Formula, Space group, Theory, Remark, Result
TaRh, "Pnma, no. 62", r2SCAN, -, unit cell volume (16 atoms) 252.5 Å³
hexagonal La2O3, -, HSE06, -, volume of the conventional unit cell 81.65 Å³; number of atoms in the cell 5; volume per atom 16.33 Å³
lacunar spinel V4GaS8, "F-43m, no. 216", PBE, -, unit cell volume (Z = 4) 927.4 Å³; volume per atom 17.83 Å³
C14H11O4Rb, "C2/c, no. 15", r²SCAN+rVV10, -, unit cell volume (120 atoms) 1219 Å³
CaAs2, "P2_1/m, no. 11", PBEsol, -, unit cell volume 131.9 Å³; number of formula units Z 2; volume per atom 21.99 Å³
TiRuAl2, "F-43m, no. 216", r2SCAN, -, volume of the conventional unit cell (16 atoms) 228.9 Å³; volume per atom 14.30 Å³
RbInSn2Se6, "P1, no. 1", r2SCAN, -, unit cell volume (20 atoms) 653.0 Å³
CuAsS2, "R-3, no. 148", r2SCAN, -, "volume of the unit cell (hexagonal axes, Z = 18) 1538 Å³"
ZrTeSe, P-3m1, r²SCAN+D3(BJ), -, volume of the conventional unit cell 337.7 Å³; number of formula units Z 4
Sc2Mo3O12, Pbcn, r2SCAN, -, unit cell volume 1234 Å³; number of atoms in the cell 68; volume per atom 18.15 Å³
Sr2Pd2Au2SiGe3, "C2, no. 5", r2SCAN, -, cell volume (20 atoms) 404.5 Å³
Co3NiRu4, "Im-3m, no. 229", PBEsol, -, cell volume V 192.0 Å³; number of atoms in the cell 16
LaPdSb2, "P4/nmm, no. 129", r²SCAN+rVV10, -, unit cell volume 204.8 Å³; number of atoms in the cell 8
Mg2SiSe4, I-4, r²SCAN+rVV10, -, unit cell volume (Z = 2) 352.4 Å³; volume per atom 25.17 Å³
LiNbPt2, P4/mmm, LAK, -, unit-cell volume 60.38 Å³; number of formula units Z 1
ordered Cs1.5Na1.5Sb, "P3m1, no. 156", SG4, -, volume of the conventional unit cell (8 atoms) 335.3 Å³
Au2Cu, C2/m, SevenNet-0 (machine-learned potential), -, unit cell volume (Z = 2) 96.44 Å³; volume per atom 16.07 Å³
MnHfF6, "R-3, no. 148", MACE-MPA-0 (machine-learned potential), doubtful, "volume of the unit cell (hexagonal axes, 24 atoms) 428.8 Å³"
TiAu8, I4/mmm, SevenNet-0 (machine-learned potential), -, cell volume 320.4 Å³; number of atoms in the cell 18
PdCuSb4, P21/c, r2SCAN, -, cell volume V 273.2 Å³; number of atoms in the cell 12; volume per atom 22.77 Å³
Pd3AuCu2Sn8, "Pm, no. 6", HSE06, -, unit cell volume (Z = 1) 297.6 Å³; volume per atom 21.26 Å³
La11Mg9Co4, "Cmmm, no. 65", r2SCAN, -, volume of the unit cell 1362 Å³; number of atoms in the cell 48
CuFeHf2O6, P-1, r²SCAN+U, -, volume of the conventional unit cell (Z = 8) 976.8 Å³
C18H16N6, P21/c, r²SCAN+rVV10, -, unit cell volume 752.0 Å³; number of atoms in the cell 80
InBO3, "C2/c, no. 15", r2SCAN, -, cell volume (60 atoms) 603.0 Å³
Cs2RuZnC6N6, "Fm-3m, no. 225", HSE06, -, conventional cell volume (64 atoms) 1207 Å³; volume per atom 18.86 Å³
EuCa2Sn4, Immm, MACE-MPA-0 (machine-learned potential), -, unit cell volume (14 atoms) 431.8 Å³
FeGa2, Fddd, PBE, -, cell volume (Z = 8) 326.6 Å³; volume per atom 13.61 Å³
InGaSeTe, P-6m2, PET-MAD-S 1.6+D3(BJ) (machine-learned potential), -, cell volume (8 atoms) 237.9 Å³; volume per atom 29.73 Å³
ScTi2O5, "Cc, no. 9", r²SCAN+U, -, unit-cell volume (32 atoms) 360.6 Å³
RbYSe2, R-3m, r2SCAN, -, unit cell volume (hexagonal axes) 368.6 Å³; number of formula units Z 3; volume per atom 30.72 Å³
GaB2As3, "I-4m2, no. 119", PBEsol, -, unit cell volume (Z = 2) 195.2 Å³